First-principles data

According to DFT-r2SCAN, calcite CaCO3 has a unit cell volume (hexagonal axes) of 367.8 Å³ and a number of atoms in the cell of 30. According to revPBE, matlockite-type BaClF [P4/nmm] has a cell volume V of 150.7 Å³ and a number of formula units Z of 2. According to DFT-PBE, ErCo2Cd3 [Cmcm] has a unit cell volume of 454.6 Å³ and a number of formula units Z of 4. According to rev-vdW-DF2, WMoSTe3 [P3m1, No. 156] has a unit-cell volume of 139.6 Å³ and a number of formula units Z of 1. According to DFT (LDA), Cr2P [Fm-3m, No. 225] (remark: doubtful) has a cell volume V (12 atoms) of 149.7 Å³. According to DFT-r2SCAN, Hf2Te [C2/m, No. 12] has a unit-cell volume (24 atoms) of 577.2 Å³ and a volume per atom of 24.05 Å³. According to DFT-PBEsol, Mg2SnZnSe4 [C2/m, No. 12] has a unit cell volume of 342.5 Å³ and a number of formula units Z of 2. According to r²SCAN-L, Rb2MgH4 [I4/mmm, No. 139] has a volume of the conventional unit cell (Z = 2) of 236.0 Å³ and a volume per atom of 16.86 Å³.